Simulation summary

formula & symmetry & method & result \\
\hline
Rb3InO3 & C2/m, no. 12 & DFT-r2SCAN & main component Vzz of the EFG tensor at In 15.3 ×10²¹ V/m²; EFG asymmetry parameter η at the In site 0.17; magnitude of the In quadrupole coupling constant 285 MHz; highest NQR transition frequency for In 47.4 MHz \\
Na2PbRh2O6 & C2/m, no. 12 & DFT-r2SCAN & main component Vzz of the EFG tensor at Na 0.83 ×10²¹ V/m²; EFG asymmetry parameter η at the Na site 0.92; magnitude of the Na quadrupole coupling constant 2.09 MHz; highest NQR transition frequency for Na 1.18 MHz; main component Vzz of the EFG tensor at Pb 25.3 ×10²¹ V/m²; EFG asymmetry parameter η at the Pb site 0.21 \\
BaAm2Si2S8 & Cc, no. 9 & DFT-r2SCAN & main component Vzz of the EFG tensor at Ba 5.91 ×10²¹ V/m²; EFG asymmetry parameter η at the Ba site 0.22; magnitude of the Ba quadrupole coupling constant 33.8 MHz; highest NQR transition frequency for Ba 17.0 MHz \\
AuSn3Sb2 & Immm, no. 71 & r2SCAN+rVV10 & main component Vzz of the EFG tensor at Sb -13.7 ×10²¹ V/m²; EFG asymmetry parameter η at the Sb site 0.86; magnitude of the Sb quadrupole coupling constant 180 MHz; highest NQR transition frequency for Sb 48.7 MHz \\
DyMgAg & P-62m, no. 189 & DFT-r2SCAN & main component Vzz of the EFG tensor at Mg -0.17 ×10²¹ V/m²; EFG asymmetry parameter η at the Mg site 0.01; magnitude of the Mg quadrupole coupling constant 0.813 MHz; highest NQR transition frequency for Mg 0.244 MHz \\
Sc2HfPt2 & P4/mbm, no. 127 & DFT-r2SCAN & main component Vzz of the EFG tensor at Sc -2.99 ×10²¹ V/m²; EFG asymmetry parameter η at the Sc site 0.90; magnitude of the Sc quadrupole coupling constant 15.9 MHz; highest NQR transition frequency for Sc 3.12 MHz; EFG asymmetry parameter η at the Hf site 0.00 \\
Zr2TiNiPd3As4 & Pm & DFT-r2SCAN & main component Vzz of the EFG tensor at Ti -1.79 ×10²¹ V/m²; EFG asymmetry parameter η at the Ti site 0.44; magnitude of the Ti quadrupole coupling constant 10.7 MHz; highest NQR transition frequency for Ti 2.24 MHz; main component Vzz of the EFG tensor at Ni 3.65 ×10²¹ V/m²; EFG asymmetry parameter η at the Ni site 0.19 \\
Ba7Ca2Mn3Cr2O20 & C2/m, no. 12 & r2SCAN+U & main component Vzz of the EFG tensor at Ca -0.52 ×10²¹ V/m²; EFG asymmetry parameter η at the Ca site 0.20; magnitude of the Ca quadrupole coupling constant 0.514 MHz; highest NQR transition frequency for Ca 0.110 MHz; main component Vzz of the EFG tensor at Cr 9.55 ×10²¹ V/m²; EFG asymmetry parameter η at the Cr site 0.08 \\
Ac(OH)2Br & P2_1/m, no. 11 & DFT-r2SCAN & main component Vzz of the EFG tensor at Ac 26.5 ×10²¹ V/m²; EFG asymmetry parameter η at the Ac site 0.22; main component Vzz of the EFG tensor at Br 4.71 ×10²¹ V/m²; EFG asymmetry parameter η at the Br site 0.35; magnitude of the Br quadrupole coupling constant 35.2 MHz; highest NQR transition frequency for Br 17.9 MHz \\
K2NaPO4 & I-4, no. 82 & DFT-r2SCAN & main component Vzz of the EFG tensor at O 8.15 ×10²¹ V/m²; EFG asymmetry parameter η at the O site 0.23; magnitude of the O quadrupole coupling constant 5.04 MHz; highest NQR transition frequency for O 1.50 MHz \\
Cs3PtO4 & I4/mmm, no. 139 & DFT-r2SCAN & main component Vzz of the EFG tensor at O -8.78 ×10²¹ V/m²; EFG asymmetry parameter η at the O site 0.06; magnitude of the O quadrupole coupling constant 5.43 MHz; highest NQR transition frequency for O 1.63 MHz \\
CoTi4(PO4)6 & R-3, no. 148 & r2SCAN+U & main component Vzz of the EFG tensor at Co -7.63 ×10²¹ V/m²; EFG asymmetry parameter η at the Co site 0.88; magnitude of the Co quadrupole coupling constant 77.5 MHz; highest NQR transition frequency for Co 15.2 MHz; main component Vzz of the EFG tensor at P -1.73 ×10²¹ V/m²; EFG asymmetry parameter η at the P site 0.66 \\